Computed values

Compound  Space group  Theory  Result
PuNiIr  Imma  r2SCAN  energy above hull (E_hull) 0.0 meV per atom; cohesive energy E_c 5.56 eV atom⁻¹; density of states at the Fermi energy 1.17 per eV per atom; band value of the electronic specific heat coefficient 8.31 mJ/(mol K²); mass density 16.54 g/cm³; DFT+SOC formation energy -0.573 eV atom⁻¹
Nb3V3Ir2  Pmm2  r2SCAN  energy above hull (E_hull) 76 meV per atom; cohesive energy E_c 6.39 eV atom⁻¹; density of states at the Fermi energy 0.57 per eV per atom; band value of the electronic specific heat coefficient 10.64 mJ/(mol K²); mass density 11.03 g/cm³; DFT+SOC formation energy -0.460 eV atom⁻¹
Sr5Ag4Zn  P4/mmm  r2SCAN  energy above hull (E_hull) 58 meV per atom; cohesive energy E_c 2.41 eV atom⁻¹; density of states at the Fermi energy 0.82 per eV per atom; band value of the electronic specific heat coefficient 19.2 mJ/(mol K²); mass density 5.26 g/cm³
Tl2AgSn3S8  R3m  r2SCAN+rVV10  energy above hull (E_hull) 66 meV per atom; cohesive energy E_c 3.46 eV atom⁻¹; density of states at the Fermi energy 0.28 per eV per atom; band value of the electronic specific heat coefficient 9.2 mJ/(mol K²); mass density 4.94 g/cm³; DFT+SOC formation energy -0.373 eV atom⁻¹